{"formula": "SrMg2Ag2Sn2", "sg": "R-3m", "case": "(10-10) surface, 4.1 Å film", "xc": "HSE", "calculated bandgap [eV]": 0.00}
{"formula": "Co5Ni4", "sg": "I4/mmm, #139", "xc": "r²SCAN", "net spin moment [μ_B/atom]": 1.29}
{"formula": "Li4O5Se", "sg": "C2/c, #15", "xc": "r²SCAN", "mean atoms-in-molecules (AIM) basin volume for Li [Å³]": 2.9, "mean atoms-in-molecules (AIM) basin volume for Se [Å³]": 7.4, "mean atoms-in-molecules (AIM) basin volume for O [Å³]": 15.4}
{"formula": "BaGa2Si2", "sg": "Cmcm, #63", "xc": "r²SCAN", "average QTAIM charge of Ba [e]": 1.29, "average QTAIM charge of Ga [e]": -0.09, "average QTAIM charge of Si [e]": -0.56}